Calculated properties

| Crystal | Space group | Method | Calculated non-polar reference's band gap [eV] |
|---|---|---|---|
| Rb2TiF6 | P63mc | r²SCAN | 2.32 |
| CaVO<sub>5</sub>As | P2<sub>1</sub> | r²SCAN | 0.55 |